First-principles data

| compound | theory | net moment with spins free to turn [μB per formula unit] |
|---|---|---|
| spinel Ni2GeO4 | r²SCAN+U, by a search for non-collinear orders | 0.00 |